Calculated properties

CsAgF$_5$ (No. 12) by r2SCAN+D3(BJ) → cell volume 244.7 Å³, number of atoms in the cell 14
MgPt$_2$In$_3$ (No. 160) by SCAN → unit cell volume (hexagonal axes, 18 atoms) 376.8 Å³, volume per atom 20.93 Å³